Simulation summary

| crystal | symmetry | functional | result |
|---|---|---|---|
| Ba2CuMgV2F14 | C2/c | r2SCAN+U | volume of the unit cell 1052 Å³; number of formula units Z 4 |
| tetragonal GeBiSbTe4 | I-4m2, no. 119 | PBEsol | volume of the unit cell 440.5 Å³; number of atoms in the cell 14 |
| Ti2Pt | I4/mmm | GAM | volume of the unit cell 96.94 Å³; number of formula units Z 2; volume per atom 16.16 Å³ |
| Mg2NbN3 | C2/c | r2SCAN | volume of the unit cell (Z = 4) 293.5 Å³ |
| hexagonal NiCaO3 | P6_322, no. 182 | r2SCAN+U | volume of the unit cell (Z = 2) 122.0 Å³ |
| monoclinic Al2NiRh | Cm, no. 8 | r2SCAN | volume of the unit cell 102.8 Å³; number of formula units Z 2 |
| W4Ti | R-3m | PET-OMAD-S (machine-learned potential) | volume of the unit cell (hexagonal axes) 234.1 Å³; number of formula units Z 3 |
| tetragonal CrMnY4Mg2B2 | I4/mmm, no. 139 | PBEsol | volume of the unit cell 417.6 Å³; number of formula units Z 2 |
| hexagonal NbTaN2 | P-62m, no. 189 | PBEsol | volume of the unit cell 127.7 Å³; number of formula units Z 3 |
| monoclinic NiPd2Fe | P2/m, no. 10 | EAM (force field) | volume of the unit cell (Z = 1) 53.00 Å³ |
| cubic CaHe2HfF6 | Fm-3m, no. 225 | PET-MAD-S 1.6 (machine-learned potential) | volume of the unit cell 626.2 Å³; number of formula units Z 4 |
| zircon-type ZrSiO4 | - | PBE | volume of the unit cell 268.9 Å³; number of formula units Z 4 |
| rhombohedral Al3PdTb2 | R-3m, no. 166 | PBE | volume of the unit cell (hexagonal axes) 356.9 Å³; number of atoms in the cell 18; volume per atom 19.83 Å³ |
| tetragonal ZnMgO2 | P4/mmm, no. 123 | WC | volume of the unit cell 38.32 Å³; number of formula units Z 1 |
| Ti6AlSn | P-3m1 | PET-OMAD-S (machine-learned potential) | volume of the unit cell (Z = 2) 267.7 Å³ |
| tetragonal ZnTi3 | I4/mmm, no. 139 | r2SCAN | volume of the unit cell 128.5 Å³; number of formula units Z 2 |
| tetragonal ordered Cd0.5Zn0.5Te | P-4m2, no. 115 | LDA | volume of the unit cell (4 atoms) 122.5 Å³ |
| triclinic CdCa3C4O12 | P-1, no. 2 | PBE | volume of the unit cell 255.8 Å³; number of atoms in the cell 20 |
| Zr5RuCo4 | P4/mmm | PBEsol | volume of the unit cell 157.2 Å³; number of atoms in the cell 10; volume per atom 15.72 Å³ |
| Tm3Fe5O12 | Ia-3d | r2SCAN+U+rVV10 | volume of the unit cell 1834 Å³; number of formula units Z 8 |
| RuSi2O7 | P-1 | r2SCAN+rVV10 | volume of the unit cell 1038 Å³; number of atoms in the cell 80 |
| orthorhombic AlPt2Sr2 | Immm, no. 71 | r2SCAN | volume of the unit cell (Z = 2) 239.0 Å³ |
| triclinic CsBH2F2 | P1, no. 1 | SevenNet-l3i5 (machine-learned potential) | volume of the unit cell (Z = 2) 224.2 Å³ |
| hexagonal Ga3AuMg3Ge2 | P-62m, no. 189 | rVV10 | volume of the unit cell 177.3 Å³; number of atoms in the cell 9; volume per atom 19.70 Å³ |
| ZrHf2S3Se3 | P3m1 | HSE06+D3(BJ) | volume of the unit cell (9 atoms) 202.5 Å³ |
| monoclinic MoZrO5 | C2/c, no. 15 | HSE06 | volume of the unit cell (Z = 4) 488.6 Å³ |
| hexagonal InPt2Tb | P6_3/mmc, no. 194 | PBEsol | volume of the unit cell 157.8 Å³; number of atoms in the cell 8 |
| tetragonal Cr2La2CSi2 | I4/mmm, no. 139 | LDA | volume of the unit cell (Z = 2) 241.6 Å³ |
| orthorhombic Pb2Si2CGe3 | Pmm2, no. 25 | r2SCAN | volume of the unit cell (Z = 1) 184.3 Å³; volume per atom 23.04 Å³ |
| Zr6Co6Li2Ni | Immm | PBEsol | volume of the unit cell (30 atoms) 448.1 Å³ |
| monoclinic ordered Ta0.25Nb0.75N | C2, no. 5 | SevenNet-0 (machine-learned potential) | volume of the unit cell (16 atoms) 176.9 Å³ |
| monoclinic PdCo2IrSi4 | Pm, no. 6 | PBEsol | volume of the unit cell (Z = 1) 102.9 Å³; volume per atom 12.86 Å³ |